Calculated properties

compound; space group; functional; result
Nb2As (niobium arsenide); No. 139; HISS; "unit cell volume 202.0 Å³; number of atoms in the cell 12"
ordered Al2Te0.5Se2.5; No. 5; MACE-MPA-0 (machine-learned potential); "cell volume 437.7 Å³; number of atoms in the cell 20"
Mo5Al3; I4/mcm; DFT (PBE); "unit-cell volume (Z = 4) 493.7 Å³; volume per atom 15.43 Å³"
Al2CNTa4; No. 164; SevenNet-0 (machine-learned potential); "cell volume 114.5 Å³; number of formula units Z 1; volume per atom 14.31 Å³"
rock-salt SnSe; Fm-3m; DFT (r2SCAN); unit-cell volume (8 atoms) 217.7 Å³
GaInSeTe; No. 69; PET-MAD-S 1.6 (machine-learned potential); "conventional cell volume (32 atoms) 920.1 Å³; volume per atom 28.75 Å³"
InVO4 (indium vanadium oxide); No. 88; DFT (r2SCAN); "cell volume 262.7 Å³; number of atoms in the cell 24"
AgZrPd2; P63/mmc; vdW-DF-cx; cell volume V (Z = 2) 140.4 Å³
GeSi3Sn4; No. 156; MACE-MPA-0 (machine-learned potential); "conventional cell volume 221.5 Å³; number of formula units Z 1; volume per atom 27.68 Å³"
S3SeSr4; No. 221; SevenNet-l3i5+D3(BJ) (machine-learned potential); "volume of the unit cell 221.6 Å³; number of formula units Z 1; volume per atom 27.69 Å³"
BaCaO6SnTi; No. 216; DFT (r2SCAN); "unit cell volume 513.0 Å³; number of formula units Z 4"
intermetallic Mn2CoNi; No. 47; DFT (PBE); "unit cell volume 44.83 Å³; number of atoms in the cell 4"